Compound  Symmetry  System  Functional  Remark  Result  expt.
BaY5Zn6  Cmmm  -  DFT-r2SCAN  -  occupation n_5p per Ba atom 5.9; centre of gravity of the occupied Ba 5p states with respect to the Fermi energy -13.64 eV; occupation n_4d per Y atom 2.5; centre of gravity of the occupied Y 4d states with respect to the Fermi energy -1.70 eV; occupation n_3d per Zn atom 9.9; centre of gravity of the occupied Zn 3d states with respect to the Fermi energy -7.22 eV  -
YMn5Ge3  Cmcm  -  DFT-r2SCAN  -  magnetic moment 0.0 μB/atom  -
NiPdSi2  P21/m  -  DFT-r2SCAN  -  r2SCAN electron-phonon resistivity at 300 K in the lowest-resistivity direction 14.83 μΩ-cm; r2SCAN electrical resistivity anisotropy ratio (max/min) 1.14; ρ_ph(77 K) from Ziman's formula with r2SCAN 2.16 μΩ-cm; phonon-limited temperature coefficient of resistivity α (r2SCAN, 300 K) 0.377 % per K; electron transport lifetime τ_tr at 300 K (Drude model, r2SCAN) 11.6 fs; ħω_p (r²SCAN) 5.19 eV  -
Mg2Ni3Ga2  R-3m  -  DFT-r2SCAN  -  magnesium electric field gradient (V_zz) 1.57 ×10²¹ V/m²; electric field gradient asymmetry η at the magnesium nucleus 0.00; size of the Mg NMR quadrupolar coupling C_Q 7.56 MHz; highest-frequency Mg NQR line 2.27 MHz; gallium electric field gradient (V_zz) -8.03 ×10²¹ V/m²; electric field gradient asymmetry η at the gallium nucleus 0.00  -
MoCo3Ni4  I4/mmm  -  DFT-r2SCAN  -  magnetic moment at the Mo site 0.06 μB; magnetic moment at the Ni site 0.53 μB  -
beta-SrCN2  R-3m  -  r2SCANh  -  theoretical bandgap 4.2 eV  -
TaCo4Zn3  I4/mmm  -  DFT-r2SCAN  -  bulk resistivity times mean free path along the axis where the product is largest 39.7 ×10⁻¹⁶ Ω m²  -
Hf2TiRu3  P4/mmm  -  DFT-r2SCAN  -  density of states at the Fermi level 0.20 per eV per atom  -
K6HgSe4  P63mc  -  r2SCAN+rVV10 shifted to the HSE06 gap  -  theoretical onset energy in excess of the band gap E_g 0.08 eV; direct optical absorption onset E_onset at 10 μm⁻¹ 3.07 eV; direct-transition absorption coefficient α(589 nm) 0.00 per μm; photovoltaic efficiency limit of a 0.5 μm film from direct optical transitions 15.5 %  -
WMo4  I4/m  -  DFT-r2SCAN  -  mean atoms-in-molecules (AIM) charge on W -0.14 e; mean atoms-in-molecules (AIM) charge on Mo 0.03 e  -
Si3C4  Pna21  -  DFT-r2SCAN  without LO-TO splitting  maximum zone-center phonon frequency (no LO-TO splitting) 1646 cm⁻¹  -
monoclinic As2Se3  -  -  r2SCAN+rVV10 and r2SCAN  -  position of the strongest Raman peak 250 cm⁻¹; integrated intensity of the strongest Raman line as a percentage of the total 27; differential Raman cross section per unit volume of the strongest line 9700 ×10⁻⁹ per cm per sr; total Raman scattering efficiency S 36000 ×10⁻⁹ per cm per sr; ⟨ε_∞⟩ 9.02  As2Se3 (phase not stated): electronic permittivity = 8.8 (along c, 300 K)
GeS2O8  C2/m  -  DFT (LDA)  -  heat of formation -1.5 eV/atom  -
BaAg2Ge2  I4/mmm  -  DFT-r2SCAN  -  maximum phonon wavenumber 200 cm⁻¹; average phonon wavenumber 105 cm⁻¹; Debye characteristic temperature from the first moment of the phonon spectrum 202 K; largest frequency gap in the phonon band structure 35 cm⁻¹; phonon zero-point energy E_ZP 19.6 meV atom⁻¹; specific heat c_v at 298 K 0.244 J/g·K  -
ScTaN2  R3m  -  DFT (LDA)  -  DOS within ~0.4 eV of E_F 0.103 states/eV per atom  -
CuAgGeS3  Cm  -0.75% biaxial strain in the (001) plane  DFT-PBEsol  -  longest Ag bond length in the first coordination shell 2.500 Å; relative change in the (001) interplanar spacing 0.891 %  -
Fr3CeF6  C2/m  -  r2SCAN+U  -  valence band edge splitting ΔE_v between spin channels 4.44 eV; spin splitting between the conduction band edges 0.02 eV  -
Ni2Ga  I4/mcm  at 8 GPa  DFT-PBEsol  without LO-TO splitting  maximum zone-center phonon frequency (no LO-TO splitting) 387 cm⁻¹  -
Al2O3 covered by crystalline Au3Cu  -  -  r2SCAN with HSE06 band edges  a learned potential made the glass; doubtful  Schottky barrier Φ_p 3.482 eV  -
AgMgGaF6  P-31c  -  DFT-r2SCAN  -  silver electric field gradient (V_zz) -1.45 ×10²¹ V/m²; electric field gradient asymmetry η at the silver nucleus 0.00; magnesium electric field gradient (V_zz) 0.64 ×10²¹ V/m²; electric field gradient asymmetry η at the magnesium nucleus 0.00; size of the Mg NMR quadrupolar coupling C_Q 3.06 MHz; highest-frequency Mg NQR line 0.919 MHz  -
Zr4SnC2Se  P-6m2  -0.75% (0001) biaxial strain  DFT-PBEsol  -  DOS within ~0.2 eV of E_F 0.334 states/eV per atom; strain-induced change in total energy 1.533 meV atom⁻¹; average of the two in-plane principal stresses (tension taken as positive) -2.030 GPa  -
Tl2CdSe4  I-4  -  r2SCAN+rVV10  -  shortest Cd–Se bond length 2.65 Å; shortest Tl–Se bond length 2.67 Å  -
Pr2O2Te  I4/mmm  -  DFT-r2SCAN  -  occupation n_5d per Pr atom 1.4; mean energy of the filled praseodymium 5d states measured from the valence band edge -3.44 eV; occupation n_2p per O atom 4.8; mean energy of the filled oxygen 2p states measured from the valence band edge -3.37 eV; occupation n_5s per Te atom 1.7; mean energy of the filled tellurium 5s states measured from the valence band edge -10.08 eV  -
Y3In3HfSe8  R-3m  hole transport  HSE06 + spin-orbit coupling  -  thermoelectric power at 900 K and a carrier density of 1e+18 cm⁻³ 287 μV/K; thermoelectric power at 900 K and a carrier density of 1e+19 cm⁻³ 272 μV/K; thermoelectric power at 900 K and a carrier density of 1e+20 cm⁻³ 112 μV/K  -
SrInAlTe4  P4/nbm  -  r2SCAN+rVV10  -  V/N 35 A^3/atom  -
CaAl2TiO6  C2/c  holes  HSE06 + spin-orbit coupling  The holes are so heavy that they may hop rather than move in bands, which the calculation assumes  thermoelectric power at 600 K and a carrier density of 1e+18 cm⁻³ 810 μV/K; thermoelectric power at 600 K and a carrier density of 1e+19 cm⁻³ 612 μV/K; thermoelectric power at 600 K and a carrier density of 1e+20 cm⁻³ 413 μV/K; thermoelectric power at 600 K and a carrier density of 1e+21 cm⁻³ 216 μV/K  -
LiMg2InSe4  Pmn21  point defect Zn_In  r2SCAN+rVV10 with HSE06 band edges  further charges may be stable  0–0 transition energy for electron capture starting from charge state 0 2.20 eV; structural relaxation energy after a defect of charge 0 captures an electron 0.71 eV; average vibrational quantum for electron capture by a centre of charge 0 26 meV; lower bound on the HR factor for electron capture at charge 0 27.8; classical ΔE_b for nonradiative electron capture at charge 0 0.78 eV; luminescence band maximum for radiative capture of an electron by the defect with charge 0 1.49 eV  -
Sn2PoS6  P-31m  -  r2SCAN+rVV10 shifted to the HSE06 gap  -  long-wavelength refractive index 3.01; optical permittivity ε_opt 9.05; index of refraction n for 589 nm light 3.46; zero-frequency electronic birefringence Δn(0) 0.305; birefringence Δn at 589 nm 0.464; direct optical absorption onset E_onset at 1 μm⁻¹ 2.52 eV  -
K3Cr11S18  C2/m  at 300 K  DFT-r2SCAN  -  lattice heat conductivity 4.7 W m-1 K-1; lattice contribution to thermal conductivity in the isotopically pure limit 4.7 W m-1 K-1; lattice contribution to the thermal conductivity with 100 nm grains 3.5 W m-1 K-1; lattice thermal diffusivity (D_lat) 2.4 mm²/s; volumetric specific heat at constant volume 1.95 MJ/(m³ K); heat-capacity-weighted anharmonic phonon linewidth as a percentage of frequency 1.0  -
InSiTe3  P-31m  +2.4% (0001) biaxial strain  rVV10  -  lowest optical-branch frequency at the BZ center (negative for an imaginary mode) 25.09 cm⁻¹  -
Ni6ZnGa  P4/mmm  -  DFT-r2SCAN  -  magnetic moment 0.3 μB/atom  -
Cs2Fe2O(PO4)2  P-1  -  r2SCAN+U shifted to the HSE06 gap  -  long-wavelength refractive index 1.68; optical permittivity ε_opt 2.81; index of refraction n for 589 nm light 1.71; zero-frequency electronic birefringence Δn(0) 0.079; birefringence Δn at 589 nm 0.091; Abbe coefficient 29  -